Calculated properties

| crystal | space group | theory | static refractive index n(0) | high-frequency dielectric constant ε∞ | refractive index at 589 nm | birefringence in the long-wavelength limit | refractive-index anisotropy at 589 nm | energy at which direct absorption first reaches 1 per micrometre [eV] |
|---|---|---|---|---|---|---|---|---|
| C12H8Br2GeN2 | C2/c, monoclinic | r²SCAN+rVV10 shifted to the HSE06 gap | 2.07 | 4.27 | 2.22 | 0.338 | 0.362 | 2.37 |